Computed values

| crystal | symmetry | method | m_h* at 19° from [10−1] [m0] | valence-band hole effective mass at an angle of 14° to c [m0] | hole effective mass at 2° from the normal to the ac plane [m0] |
|---|---|---|---|---|---|
| Mn4CaO8 | P-1 | r²SCAN+U | 1.2 | 3.4 | 41 |